Computed values

With AMSET without the carriers' screening of phonons (r²SCAN's bands fitted to HSE06's, with spin-orbit coupling), we obtain for Be2SnSiP4 (I-4) an AMSET thermopower at n = 10¹⁹ cm⁻³ and T = 600 K of -309 μV K⁻¹, an electron POP scattering rate at 600 K (undoped crystal) of 30.9 per ps, a relative contribution of polar optical phonons to electron scattering in the pure crystal at 600 K of 91 % and an electrical conductivity at an electron concentration of 10¹⁹ cm⁻³ and 600 K (AMSET) of 105 S/cm.